Calculated properties

Task: estimate the r2SCAN result for LaNi2Al [Pmmn].
Answer: avg. Bader vol. (La) 23.3 Å^3, avg. Bader vol. (Ni) 20.0 Å^3 and avg. Bader vol. (Al) 10.7 Å^3

Task: estimate the r2SCAN result for monoclinic YbCuW$_{2}$O$_{8}$ [P2/c, no. 13].
Answer: avg. Bader vol. (Yb) 12.8 Å^3, avg. Bader vol. (Cu) 10.8 Å^3, avg. Bader vol. (W) 9.1 Å^3 and avg. Bader vol. (O) 13.0 Å^3

Q: What does r²SCAN+rVV10 give for triclinic C$_{18}$H$_{12}$Dy$_{2}$O$_{14}$ [P$\bar{1}$, no. 2]?
A: The avg. Bader vol. (Dy) is 12.9 Å^3, the avg. Bader vol. (H) is 4.6 Å^3, the avg. Bader vol. (C) is 9.2 Å^3 and the avg. Bader vol. (O) is 15.7 Å^3.

Q: What does r²SCAN+rVV10 give for monoclinic ZnSeO$_{3}$·H$_{2}$O [P2$_{1}$/c, no. 14]?
A: The avg. Bader vol. (Zn) is 8.9 Å^3, the avg. Bader vol. (H) is 1.7 Å^3, the avg. Bader vol. (Se) is 15.6 Å^3 and the avg. Bader vol. (O) is 14.3 Å^3.

Task: estimate the r²SCAN+rVV10 result for monoclinic AgAlP$_{2}$Se$_{6}$ [C2, no. 5].
Answer: avg. Bader vol. (Ag) 19.3 Å^3, avg. Bader vol. (Al) 5.8 Å^3, avg. Bader vol. (P) 14.9 Å^3 and avg. Bader vol. (Se) 30.1 Å^3

Q: What does r²SCAN+rVV10 give for orthorhombic Tl$_{4}$Se$_{2}$S [Cmcm, no. 63]?
A: The avg. Bader vol. (Tl) is 29.4 Å^3, the avg. Bader vol. (Se) is 32.2 Å^3 and the avg. Bader vol. (S) is 29.2 Å^3.

Q: What does r2SCAN give for tetragonal Ca$_{2}$Pd$_{2}$AgIn$_{5}$ [P4/mbm, no. 127]?
A: The avg. Bader vol. (Ca) is 14.3 Å^3, the avg. Bader vol. (Pd) is 23.3 Å^3, the avg. Bader vol. (Ag) is 23.4 Å^3 and the avg. Bader vol. (In) is 25.1 Å^3.

Q: What does r2SCAN give for orthorhombic Sc$_{3}$Rh$_{4}$P$_{4}$ [Immm, no. 71]?
A: The avg. Bader vol. (Sc) is 10.3 Å^3, the avg. Bader vol. (Rh) is 16.4 Å^3 and the avg. Bader vol. (P) is 16.9 Å^3.

Q: What does r2SCAN give for Sc6NbAl5 [Immm]?
A: The avg. Bader vol. (Sc) is 12.5 Å^3, the avg. Bader vol. (Nb) is 27.4 Å^3 and the avg. Bader vol. (Al) is 26.6 Å^3.

Task: estimate the r2SCAN result for monoclinic Gd$_{4}$O$_{4}$(BO$_{3}$)Cl [P2$_{1}$/c, no. 14].
Answer: avg. Bader vol. (Gd) 14.9 Å^3, avg. Bader vol. (B) 1.6 Å^3, avg. Bader vol. (O) 14.4 Å^3 and avg. Bader vol. (Cl) 27.8 Å^3

Q: What does r²SCAN+rVV10 give for monoclinic Y$_{2}$Se$_{2}$S [C2/m, no. 12]?
A: The avg. Bader vol. (Y) is 15.1 Å^3, the avg. Bader vol. (Se) is 36.5 Å^3 and the avg. Bader vol. (S) is 36.7 Å^3.

Task: estimate the r2SCAN result for HfFe6Zn6 [Immm].
Answer: avg. Bader vol. (Hf) 15.2 Å^3, avg. Bader vol. (Fe) 12.9 Å^3 and avg. Bader vol. (Zn) 13.9 Å^3